Calculations on SnGeO4 (P2/c) with PET-MAD, harmonic, at constant volume, on a structure that the potential relaxed and DFT didn't yield a harmonic heat capacity at 298 K by a learned potential of 106.2 J/(mol K).
Calculations on Mg3Sb2As4 (Cm) with PET-MAD, harmonic, at constant volume, on a structure that the potential relaxed and DFT didn't yield a harmonic heat capacity at 298 K by a learned potential of 211.5 J/(mol K).
Calculations on SnAlInO$_{4}$ (C2/m) with PET-MAD, harmonic, at constant volume, on a structure that the potential relaxed and DFT didn't yield a harmonic heat capacity at 298 K by a learned potential of 132.3 J/(mol K).
Calculations on Mg$_{3}$Sr$_{2}$S$_{5}$ (C2/m) with PET-MAD, harmonic, at constant volume, on a structure that the potential relaxed and DFT didn't yield a harmonic heat capacity at 298 K by a learned potential of 228 J/(mol K).